First-principles data

## Sb(0001) on Al2O3(100) (β-gallia structure)
r2SCAN+rVV10 with HSE06 band edges results
barrier height ΦBn: 3.09 eV

## WN (10-12)/AlAs (100) interface
r2SCAN+rVV10 with HSE06 band edges results
remark: this method failed a lab check: a barrier's change between two metals on one substrate
barrier height ΦBn: 1.11 eV
barrier height ΦBp: 0.87 eV